Computed values

Compound & Space group & System & Method & Remark & Formation energy [eV/atom] & lab value \\
\hline
CuVO₃ & I4/mmm & - & r2SCAN+U & - & -1.69 & - \\
TlAuS & Pnma & - & r2SCAN+rVV10 & - & -0.19 & - \\
Ac2MgSb4 & Pccm & - & r2SCAN+rVV10 & - & -0.95 & - \\
LaLuHgCd & F-43m & - & DFT (r2SCAN) & - & -0.41 & - \\
perovskite Ti₃AlC & - & - & optB88-vdW & - & -0.65 & - \\
Rh₄Sn₇ & I4mm & - & DFT (r2SCAN) & - & -0.31 & - \\
RbSrCd₄ & Pmma & - & DFT (r2SCAN) & - & -0.19 & - \\
Sc3AlB & Pm-3m & - & DFT (r2SCAN) & - & -0.34 & - \\
AlTi₄N₅ & P3m1 & nonmagnetic calculation & DFT (r2SCAN) & - & -1.79 & - \\
rubidium hexabromoplatinate(IV) & P6₃mc & - & r2SCAN+rVV10 & - & -1.17 & - \\
K2MgC2O6 & R-3m & - & DFT (r2SCAN) & - & -2.09 & - \\
lithium orthomolybdate & C2/c & - & r2SCAN+rVV10 & - & -2.30 & Li2MoO4 (R-3): formation enthalpy -363.36 kcal/mol, or -2.251 eV/atom (298 K) \\
NbTaC₂ & P4/nmm & - & DFT (LDA) & doubtful: it includes the strain energy of another functional's geometry & -0.71 & - \\
Ba₄CdPb₆ & P-6m2 & - & r2SCAN+rVV10 & - & -0.60 & - \\
Rb₂PtSe₂ & Immm & - & r2SCAN+rVV10 & - & -1.06 & - \\
Li6CS & P4/mmm & - & r2SCAN+rVV10 & - & -0.30 & - \\